{"compound": "tetragonal GdTaSi", "space_group": "P4/nmm", "method": "r2SCAN", "real relative permittivity (n² − k²) at 633 nm": 9.2, "ε_2 at 633 nm": 19}
{"compound": "beta-MoSi2", "space_group": "P6222", "method": "PBEsol", "strong optical absorption onset E_onset at 10 μm⁻¹ [eV]": 1.232, "spectral reflectance at 589 nm [%]": 52.26, "n(589 nm)": 4.742, "n(193 nm)": 2.109, "absorption index k at 193 nm": 3.594, "expt.": "MoSi2 (C11b, I4/mmm): refractive index = 2.52 (single crystal, at 281.8 nm, in the basal plane, ellipsometry)"}
{"compound": "orthorhombic Mn₃Ni₂", "space_group": "Immm", "method": "OFR2", "density of states within about 0.2 eV of the Fermi energy [states/eV per atom]": 1.549, "spin polarization near the Fermi level [%]": 11.44, "largest single-site spin moment (m_max) [μB]": 0.661}
{"compound": "antifluorite Ir₂P(110)/cubic RuSi(110) interface", "method": "r²SCAN+rVV10 with HSE06 band edges", "remark": "this method failed a lab check: a barrier's change between two metals on one substrate", "E_c − E_F at the interface [eV]": 0.45, "E_F − E_v at the interface [eV]": 0.25}
{"compound": "tetragonal Ba₄BiAsO", "space_group": "I4mm", "system": "hole carriers", "method": "HSE06 + SOC", "thermoelectric power (TEP) at 300 K with doping of 1e+18 per cubic centimetre [uV/K]": 357, "thermoelectric power (TEP) at 300 K with doping of 1e+19 per cubic centimetre [uV/K]": 175, "thermoelectric power (TEP) at 300 K with doping of 1e+20 per cubic centimetre [uV/K]": 58, "thermoelectric power (TEP) at 300 K with doping of 1e+21 per cubic centimetre [uV/K]": 15}
{"compound": "orthorhombic VRh₂", "space_group": "Pnma", "system": "(010) facet, t_film = 8.1 Å", "method": "HSE06", "work function φ [eV]": 4.83}
{"compound": "Aurivillius-phase CaBi₂Ta₂O₉", "space_group": "Cmc2₁", "method": "r2SCAN", "remark": "signs depend on the cell's orientation", "electrooptic constant r33 [pm/V]": 11.4, "electrooptic constant r23 [pm/V]": 11.1, "electrooptic constant r42 [pm/V]": 10.2, "electrooptic constant r51 [pm/V]": -2.69, "electrooptic constant r13 [pm/V]": 1.30}
{"compound": "In₁.₃Lu₀.₇Si₂O₇", "space_group": "C2/m", "system": "random substitutional alloy", "method": "HSE06", "calculated band gap in the presence of spin-orbit coupling [eV]": 5.06, "calculated bowing parameter b of the energy gap [eV]": 1.25, "optical bowing coefficient including spin–orbit interaction [eV]": 1.38}
{"compound": "germanium-antimony-selenium glass (23 at.% Ge, 23 at.% Sb and 54 at.% Se)", "method": "r²SCAN+rVV10", "remark": "a learned potential made the glass", "phonon heat capacity C_v(100 K) in the harmonic approximation [J g⁻¹ K⁻¹]": 0.208, "phonon heat capacity C_v(150 K) in the harmonic approximation [J g⁻¹ K⁻¹]": 0.243, "phonon heat capacity C_v(200 K) in the harmonic approximation [J g⁻¹ K⁻¹]": 0.260, "phonon heat capacity C_v(250 K) in the harmonic approximation [J g⁻¹ K⁻¹]": 0.268, "phonon heat capacity C_v(300 K) in the harmonic approximation [J g⁻¹ K⁻¹]": 0.273, "phonon heat capacity C_v(400 K) in the harmonic approximation [J g⁻¹ K⁻¹]": 0.279}
{"compound": "Mg6Ir2Ag", "space_group": "P-3m1", "system": "(11-20) surface, 9.1 Å film", "method": "HISS", "remark": "doubtful: it includes the strain energy of another functional's geometry", "surface energy σ [J/m²]": 1.12}
{"compound": "orthorhombic Mg₂Hf₃Ag₂", "space_group": "Cmmm", "method": "r2SCAN", "real relative permittivity (n² − k²) at 633 nm": -11, "ε_2 at 633 nm": 31}
{"compound": "orthorhombic Sr₃Zn₂Ga₃", "space_group": "Cmcm", "method": "r2SCAN", "ħω_p (intraband, unscreened) [eV]": 2.87, "smallest eigenvalue of the unscreened plasma frequency tensor [eV]": 2.27, "first (lowest) plasmon energy [eV]": 11.54, "localised surface plasmon Q factor (−ε_1/ε_2) for 633 nm light": 0.24, "solar absorptance α_s (opaque) [%]": 43, "daylight transmittance of a 10 nm film [%]": 29}
{"compound": "Ba2ScBiN6", "space_group": "P4/mmm", "system": "+1.6% uniaxial strain along [110]", "method": "HSE06", "calculated band gap [eV]": 0.00}
{"compound": "monoclinic Sc₆Ag₃Zn", "space_group": "P2₁/m", "method": "r2SCAN", "plasma energy [eV]": 1.60, "root-mean-square Fermi velocity [×10⁵ m/s]": 1.57, "electrical resistivity times electron MFP [×10⁻¹⁶ Ω m²]": 33.6, "lowest free-carrier plasma energy [eV]": 1.41, "maximum plasma energy ħω_p [eV]": 1.72, "electrical resistivity times electron mean free path (ρ·λ) for transport along the best axis [×10⁻¹⁶ Ω m²]": 29.3}
{"compound": "monoclinic CoNbO₄", "space_group": "C2/m", "method": "r²SCAN+U", "heat of formation [eV/atom]": -2.21}
{"compound": "rhombohedral Nb₄C₃", "space_group": "R3m", "method": "PET-OMat-S (machine-learned potential)", "volume per atom [A^3/atom]": 12.7}
{"compound": "monoclinic BiIBr₄", "space_group": "C2/c", "method": "r²SCAN shifted to the HSE06 gap + SOC", "refractive index extrapolated to infinite wavelength": 2.29, "high-frequency dielectric constant": 5.26, "n(589 nm)": 2.55, "Δn (long-wavelength limit)": 0.486, "optical birefringence at 589 nm": 0.583, "energy at which direct absorption first reaches 1 per micrometre [eV]": 2.35}
{"compound": "cubic PdInSn", "space_group": "F4̄3m", "method": "r2SCAN", "ħω_p (intraband, unscreened) [eV]": 7.10, "first (lowest) plasmon energy [eV]": 13.17, "solar absorptance α_s (opaque) [%]": 31, "daylight transmittance of a 10 nm film [%]": 14, "average interband contribution to Im(ε) in the 800–2500 nm range": 18}
{"compound": "tetragonal Y₂ScGe₂", "space_group": "P4/mbm", "method": "r2SCAN", "shortest Ge–Ge distance [Å]": 2.65, "NN Sc–Ge separation [Å]": 2.89, "NN Y–Ge separation [Å]": 2.96}
{"compound": "triclinic C₁₀H₈Cl₂F₂N₂Pt", "space_group": "P1̄", "method": "optPBE-vdW", "average electron effective mass [m0]": 2.56}
{"compound": "tetragonal Zr₂Nb₂Pt", "space_group": "I4/mmm", "method": "r2SCAN", "real relative permittivity (n² − k²) at 633 nm": -9.5, "ε_2 at 633 nm": 30}
{"compound": "monoclinic Cu₂HgGeTeS₃", "space_group": "Cm", "system": "300 K", "method": "r2SCAN", "50% quantile of the κ_L-weighted phonon frequency distribution for a 100 nm grain size [cm^-1]": 38, "90% quantile of the κ_L-weighted phonon frequency distribution for a 100 nm grain size [cm^-1]": 101}
{"compound": "La2Ti2O7", "space_group": "P21", "system": "Ti on La's site, site 2a at 0.35 0.54 0.89", "method": "HSE06", "remark": "further charges may be stable", "E(0/+1) - E_VBM [eV]": 3.39, "E_CBM - E(0/+1) [eV]": 1.17}
{"compound": "hexagonal LiMn₂Te₃", "space_group": "P6₃22", "method": "r2SCAN", "volume per atom [A^3/atom]": 24.0}
{"compound": "orthorhombic Zr₅Ti₅Ge₆", "space_group": "Amm2", "method": "PBEsol", "density of states within about 0.4 eV of the Fermi energy [states/eV per atom]": 0.634}
{"compound": "TiN", "method": "r2SCAN", "elongation of the crystal's equilibrium form": 1, "Wulff shape flatness": 1, "average surface energy γ_avg of the Wulff particle [J/m²]": 1.512, "ΔE_f (5 nm particle) [eV/atom]": -1.818}
{"compound": "F-43m SiC(100) on F-43m InP(100), fit 2", "method": "r²SCAN+rVV10", "shortest interatomic distance across the interface [Å]": 1.90, "dipole-induced potential shift at the interface [eV]": 1.18}
{"compound": "monoclinic Tl₆I₅F", "space_group": "C2/m", "method": "r²SCAN+rVV10", "convex hull distance ΔE_hull [meV atom⁻¹]": 52, "atomisation energy per atom [eV/atom]": 2.72, "ρ [g/cm^3]": 7.10, "SOC-corrected formation energy [eV/atom]": -0.784}
{"compound": "hexagonal YFe₆Sn₆", "space_group": "P6/mmm", "method": "r2SCAN", "number of electrons in occupied 5p states per Sn atom": 2.9, "occupied Sn 5p band centre relative to E_F [eV]": -3.79}
{"compound": "monoclinic KSrPSe₄", "space_group": "P2₁/m", "method": "r²SCAN+rVV10", "number of electrons in occupied 3p states per K atom": 6.0, "DOS-weighted average of E − E_VBM over occupied K 3p states [eV]": -13.39, "number of electrons in occupied 3p states per P atom": 3.0, "number of electrons in occupied 4p states per Se atom": 4.8, "DOS-weighted average of E − E_VBM over occupied Se 4p states [eV]": -1.84}
{"compound": "Yb2InGe2", "space_group": "P4/mbm", "method": "r2SCAN", "incompressibility [GPa]": 62}
{"compound": "orthorhombic CTe₂", "space_group": "Cmce", "system": "under 0.5 GPa", "method": "LDA", "incompressibility [GPa]": 11}